1. 6R-CaGe$_{2}$ in R$\bar{3}$m: r2SCAN+SOC (remark: The undoped crystal's own electrons and holes change the coefficient by 10 μV/K or more up to 10²⁰ per cm³ at 300 K, up to 10²⁰ at 600 K and up to 10²⁰ at 900 K, and the second set's often at heavier doping and lower temperature too. Those values, of which some even have their sign reversed, hang on the overlap, and on giving electrons and holes the same relaxation time. r2SCAN can close a real gap. HSE06 gives these bands no gap) conductivity-to-relaxation-time ratio (undoped, a direction, 300 K) 47 ×10¹⁸ per Ω m s, conductivity-to-relaxation-time ratio (undoped, a direction, 600 K) 49 ×10¹⁸ per Ω m s, conductivity-to-relaxation-time ratio (undoped, a direction, 900 K) 53 ×10¹⁸ per Ω m s, intrinsic electrical conductivity in the c direction divided by the relaxation time at 300 K 37 ×10¹⁸ per Ω m s, intrinsic electrical conductivity in the c direction divided by the relaxation time at 600 K 38 ×10¹⁸ per Ω m s, intrinsic electrical conductivity in the c direction divided by the relaxation time at 900 K 42 ×10¹⁸ per Ω m s
2. RaSrN4 in C2: r²SCAN resistivity–mean free path product along the worst axis 318 ×10⁻¹⁶ Ω m²
3. monoclinic P$_{12}$Rh$_{2}$Ti in C2/c: r²SCAN ω$_{p}$ 1.68 eV, rms Fermi velocity ⟨v_F²⟩^(1/2) 3.42 ×10⁵ m/s, λ × ρ$_{0}$ 64.2 ×10⁻¹⁶ Ω m², lowest plasma frequency ω$_{p}$ 1.38 eV, maximum Drude plasma frequency 1.98 eV, best-axis ρλ 44.7 ×10⁻¹⁶ Ω m²
4. orthorhombic I$_{3}$Rb in Pnma, Te dopant on an I site, Wyckoff position 4c at (0.13, 0.25, 0.54): r2SCAN+rVV10 with HSE06 band edges (remark: further charges may be stable) no-phonon line energy for electron trapping by the defect in charge state 0 1.60 eV, reorganisation energy λ for electron capture by a centre of charge 0 0.59 eV, average phonon energy ⟨ħω⟩ for electron trapping at a defect of charge 0 9 meV, lower bound on the Huang–Rhys factor S for electron capture in charge state 0 69.4, classical barrier height E$_{b}$ for radiationless electron capture at defect charge 0 0.43 eV, luminescence band maximum for radiative capture of an electron by the defect with charge 0 1.01 eV
5. monoclinic Co$_{3}$Cs$_{2}$F$_{8}$ in C2/m: HSE max. abs. magnetic moment per Co atom (within atomic spheres) 2.65 μ_B
6. hexagonal LaP in P6$_{3}$/mmc, temperature: 900, bands: hse06, carriers: electrons, doping: 19: AMSET without the carriers' screening of phonons (r2SCAN's bands fitted to HSE06's, with spin-orbit coupling) electron mobility at 900 K (AMSET) 36 cm²/(V s), AMSET-calculated n-type mobility at 900 K along the axis with the second-highest mobility 45 cm²/(V s), Fröhlich scattering fraction for electrons in the impurity-free crystal at 900 K 95 %, intrinsic electron–polar-phonon scattering rate at 900 K 139.0 per ps, μ$_{e}$ (n = 10¹⁹ cm⁻³, 900 K, AMSET) 35 cm²/(V s), AMSET n-type conductivity at 900 K for n = 10¹⁹ cm⁻³ 178 S/cm
7. AgZn6Al17O32 in P-42m: r²SCAN net magnetic moment μ 0.00 μB/atom
8. rhombohedral BiCl$_{8}$TlZn$_{2}$ in R$\bar{3}$: r2SCAN+SOC r2SCAN gap with SOC 2.73 eV
9. Cu₂MgSiTe₄ in No. 121, (001)-oriented surface, outermost layer half a layer of Cu, subsurface 2 Te: r2SCAN+rVV10 theoretical band gap at the surface 1.02 eV
10. cubic aluminum phosphide (111)A deposited on trigonal praseodymium(III) oxide (0001): r2SCAN+rVV10 with HSE06 band edges (remark: 4f levels left out) valence band step from the substrate to the film 2.49 eV, conduction band step from the substrate to the film -0.44 eV
11. monoclinic C$_{3}$H$_{10}$I$_{3}$NO$_{3}$Pb in C2: r2SCAN+rVV10 elastic constant C$_{44}$ 2.5 GPa, elastic constant C$_{55}$ 2.1 GPa, elastic constant C$_{66}$ 7.3 GPa, elastic constant C$_{15}$ 0.3 GPa, elastic constant C$_{25}$ 1.2 GPa, elastic constant C$_{35}$ -1.2 GPa
12. orthorhombic CeSi in Pnma: r²SCAN d ln μ/d ln V of the magnetic moment μ 1.42, B 63.7 GPa
13. monoclinic Fr$_{5}$NpO$_{6}$ in C2/m: r2SCAN+rVV10 shifted to the HSE06 gap direct absorption edge (α = 1 μm⁻¹) 4.21 eV, theoretical optical absorption onset relative to E$_{g}$ 1.02 eV, direct absorption edge (α = 10 μm⁻¹) 4.46 eV, direct optical absorption coefficient α at λ = 589 nm 0.00 per μm, ideal solar cell efficiency η (thickness L = 0.5 μm, direct absorption) 0.3 %
14. orthorhombic At$_{3}$BrN$_{4}$Zr$_{4}$ in Fmm2: r2SCAN+D3(BJ) formation enthalpy -1.74 eV atom⁻¹
15. hexagonal As$_{2}$In$_{2}$Sr in P6$_{3}$/mmc: r2SCAN+rVV10 per-axis rms displacement of Sr atoms from equilibrium at 0 K 0.044 Å, per-axis rms displacement of In atoms from equilibrium at 0 K 0.041 Å, per-axis rms displacement of As atoms from equilibrium at 0 K 0.043 Å
16. tetragonal AgAuTi$_{4}$ in P4/mmm: GGA-PBEsol B$_{0}$ 136 GPa
17. LiSr3Be3(BO3)3F4 in R3m, at 600 K: r²SCAN median mean free path of heat carriers 3.3 nm, median speed of heat-carrying phonons 2.6 km s⁻¹, thermal-conductivity-weighted median phonon lifetime 1.2 ps
18. rhombohedral Ba$_{2}$Ga$_{2}$SrZn$_{2}$ in R$\bar{3}$m: PET-OMat-S (machine-learned potential) formation enthalpy -0.30 eV atom⁻¹
19. monoclinic LiO$_{4}$RbZn$_{3}$ in Cm: r²SCAN average volume of rubidium atoms by Bader partitioning 20.9 Å3, average volume of lithium atoms by Bader partitioning 3.1 Å3, average volume of zinc atoms by Bader partitioning 10.8 Å3, average volume of oxygen atoms by Bader partitioning 14.3 Å3
20. SrAu4Ge3 in P4/mmm: r²SCAN interband ε$_{2}$ at 3 eV 12, interband ε$_{2}$ at 5 eV 6.3
21. BrH phase III: the Bethe-Salpeter equation (on r2SCAN's bands) BSE binding energy of the lowest singlet exciton 1.486 eV, ΔE$_{ST}$ 673.0 meV, total oscillator strength of the first bright excitonic transition 20.13 per nm³, splitting between the lowest singlet and the first non-dark singlet 0.000 meV, energy offset ΔE of the lowest optically bright exciton from the lowest singlet state 703 meV
22. triclinic AuCu$_{2}$F$_{8}$ in P$\bar{1}$: r2SCAN+rVV10 hull distance 33 meV per atom, cohesive energy 3.27 eV atom⁻¹, density 5.61 g/cc, formation energy per atom including spin-orbit coupling -1.538 eV atom⁻¹
23. orthorhombic SiTa$_{2}$ in Fddd, (001) surface: r²SCAN γ$_{surf}$ 3.08 J/m²
24. orthorhombic PdScTe in Pnma, start: r²SCAN: G0W0 from r2SCAN G0W0 quasiparticle lifetime of electrons 2 eV above the Fermi level 2.0 fs, electron λ$_{inel}$ (2 eV, G₀W₀) 0.4 nm, inelastic lifetime τ of 2 eV holes in the G0W0 approximation 9.3 fs, inelastic mean free path (IMFP) of 2 eV holes from G₀W₀ 2.2 nm, electron λ$_{inel}$ (5 eV, G₀W₀) 0.4 nm